{"compound": "Nb5Se4(110) (I4/m) grown on BaMg2Bi2(0001) (P-3m1)", "method": "r2SCAN+rVV10", "minimum atom–atom distance between film and substrate [Å]": 2.57}
{"compound": "Bi4Se3(0001) (R-3m) grown on MgF2(100) (P42/mnm)", "method": "r2SCAN+rVV10", "minimum atom–atom distance between film and substrate [Å]": 3.14, "interface dipole potential [eV]": -0.28}
{"compound": "C(0001) (P63/mmc) grown on MgSe(100) (Fm-3m)", "method": "r2SCAN+rVV10", "minimum atom–atom distance between film and substrate [Å]": 3.62, "interface dipole potential [eV]": -0.296}
{"compound": "HoHg(100) (Pm-3m) grown on BaSe3(001) (P-421m)", "method": "r2SCAN+rVV10", "minimum atom–atom distance between film and substrate [Å]": 2.84, "interface dipole potential [eV]": -1.51}
{"compound": "NbN(10-10) (P-6m2) grown on SiGe(110) (F-43m)", "method": "r2SCAN+rVV10", "minimum atom–atom distance between film and substrate [Å]": 1.77, "interface dipole potential [eV]": 1.34}
{"compound": "WSi2(110) (I4/mmm) grown on BN(0001) (P63/mmc)", "method": "r2SCAN+rVV10", "minimum atom–atom distance between film and substrate [Å]": 3.41, "interface dipole potential [eV]": 0.65}
{"compound": "SiO2(001) (P41212) grown on ZnS(100) (F-43m)", "method": "r2SCAN+rVV10", "minimum atom–atom distance between film and substrate [Å]": 1.85}
{"compound": "TaP(001) (I41md) grown on CdTe(100) (F-43m)", "method": "r2SCAN+rVV10", "minimum atom–atom distance between film and substrate [Å]": 2.86}
{"compound": "LuPd(110) (Pm-3m) grown on AlInAs2(112) (P-4m2) [zincblende (110)]", "method": "r2SCAN+rVV10", "minimum atom–atom distance between film and substrate [Å]": 2.59, "interface dipole potential [eV]": -0.85}
{"compound": "Sr(10-10) (P63/mmc) grown on CaMg2Bi2(0001) (P-3m1), fit 2", "method": "r2SCAN+rVV10", "minimum atom–atom distance between film and substrate [Å]": 3.25, "interface dipole potential [eV]": -0.120}
{"compound": "NbP(001) (I41md) grown on AlSb(110) (F-43m)", "method": "r2SCAN+rVV10", "minimum atom–atom distance between film and substrate [Å]": 2.61}
{"compound": "ZrMo2(100) (Fd-3m) grown on MgSe(100) (Fm-3m)", "method": "r2SCAN+rVV10", "minimum atom–atom distance between film and substrate [Å]": 2.70, "interface dipole potential [eV]": 0.16}
{"compound": "FeNi(100) (P4/mmm) grown on RbCaF3(110) (Pm-3m)", "method": "r2SCAN+rVV10", "minimum atom–atom distance between film and substrate [Å]": 1.94, "interface dipole potential [eV]": 1.05}
{"compound": "Pd7Se4(010) (P21212) grown on GeTe(110) (Fm-3m)", "method": "r2SCAN+rVV10", "minimum atom–atom distance between film and substrate [Å]": 2.39}
{"compound": "Pt(111) (Fm-3m) grown on La2SiO5(10-1) (P21/c)", "method": "r2SCAN+rVV10", "minimum atom–atom distance between film and substrate [Å]": 2.08, "interface dipole potential [eV]": 1.72}
{"compound": "AuSn4(001) (Ccce) grown on La2O3(0001) (P-3m1)", "method": "r2SCAN+rVV10", "minimum atom–atom distance between film and substrate [Å]": 2.12, "interface dipole potential [eV]": 0.80}
{"compound": "CuSe2(010) (Pnnm) grown on Ca2Nb2O7(110) (Fd-3m)", "method": "r2SCAN+rVV10", "minimum atom–atom distance between film and substrate [Å]": 2.11, "interface dipole potential [eV]": 0.76}
{"compound": "P63/mmc NiAs(10-11) on I41/a BaWO4(001)", "method": "r2SCAN+rVV10", "minimum atom–atom distance between film and substrate [Å]": 1.95, "interface dipole potential [eV]": 0.979}
{"compound": "P-62m TaN(11-20) on P4/mbm Mo3B2(201)", "method": "r2SCAN+rVV10", "minimum atom–atom distance between film and substrate [Å]": 1.48}
{"compound": "NbRh3(100) (Pm-3m) grown on CdS(100) (F-43m)", "method": "r2SCAN+rVV10", "minimum atom–atom distance between film and substrate [Å]": 2.44, "interface dipole potential [eV]": -0.70}
{"compound": "LaAlO3(01-12) (R-3c) grown on Cu2CdSnS4(001) (I-42m)", "method": "r2SCAN+rVV10", "minimum atom–atom distance between film and substrate [Å]": 1.88}
{"compound": "SrNbO3(100) (Pnma) grown on AgScO2(0001) (R-3m)", "method": "r2SCAN+rVV10", "minimum atom–atom distance between film and substrate [Å]": 2.39, "interface dipole potential [eV]": -0.43}
{"compound": "PtTe2(0001) (P-3m1) grown on AlInAs2(100) (P-4m2) [zincblende (110)]", "method": "r2SCAN+rVV10", "minimum atom–atom distance between film and substrate [Å]": 2.73, "interface dipole potential [eV]": -0.13}